First-principles data

compound & space group & method & remark & result \\
\hline
rhombohedral Al$_3$Ba$_3$SiGe$_2$ & No. 155 & MACE-MPA-0 (machine-learned potential) & - & unit-cell volume (hexagonal axes) 758.8 Å³; number of atoms in the cell 27 \\
hexagonal SnPdLa & No. 187 & MACE-MPA-0 (machine-learned potential) & - & unit-cell volume 76.37 Å³; number of formula units Z 1 \\
orthorhombic AlRbCl$_4$ & No. 62 & r2SCAN+rVV10 & - & unit-cell volume (24 atoms) 699.4 Å³ \\
trigonal Al$_2$FeF$_9$ & No. 164 & PBE+U & - & unit-cell volume (12 atoms) 155.3 Å³; volume per atom 12.94 Å³ \\
monoclinic NaK$_3$N$_4$Br$_2$ & No. 8 & HSEsol & - & unit-cell volume (20 atoms) 463.2 Å³ \\
orthorhombic Hg$_2$SiO$_4$ & No. 70 & HSE & - & unit-cell volume 844.5 Å³; number of atoms in the cell 56 \\
As & I4/mcm & GGA-PBE & - & unit-cell volume (32 atoms) 684.2 Å³ \\
Sc2ZnAl5 & Pbam & r²SCAN & - & unit-cell volume (16 atoms) 270.4 Å³ \\
clinopyroxene MgGeO$_3$ & - & r2SCAN+rVV10 & - & unit-cell volume (40 atoms) 430.4 Å³ \\
rhombohedral Sn$_3$C$_6$Si$_5$ & No. 160 & GGA-PBEsol & - & unit-cell volume (hexagonal axes) 609.0 Å³; number of formula units Z 3 \\
rhombohedral Al$_3$GaPSb$_3$ & No. 160 & PET-OMat-S (machine-learned potential) & - & unit-cell volume (hexagonal axes) 670.1 Å³; number of atoms in the cell 24; volume per atom 27.92 Å³ \\
cubic In$_3$GaN$_4$ & No. 215 & PET-OMat-S (machine-learned potential) & - & unit-cell volume 119.3 Å³; number of formula units Z 1 \\
BaBiAs & P21/m & SevenNet-0 (machine-learned potential) & doubtful & unit-cell volume 206.1 Å³; number of atoms in the cell 6 \\
Mn3Al2B2 & Cmmm & r²SCAN & - & unit-cell volume (Z = 2) 152.9 Å³ \\
SrYAlTiO6 & P21 & r²SCAN & - & unit-cell volume (40 atoms) 442.0 Å³ \\
orthorhombic V$_2$O$_3$ & No. 33 & r2SCAN+U & - & unit-cell volume 427.6 Å³; number of formula units Z 8; volume per atom 10.69 Å³ \\